AlB2 in P6/mmm by GGA-PBEsol → volume of the conventional unit cell (3 atoms) 25.40 Å³
HfTeSe in C2/m by DFT-LDA → volume of the conventional unit cell (Z = 4) 309.9 Å³
Ag3AsS4 in Pmn2_1 by HSE06 hybrid DFT → unit cell volume (Z = 2) 367.9 Å³
EuRu4Sb12 in Im-3 by BLYP → conventional cell volume (34 atoms) 885.7 Å³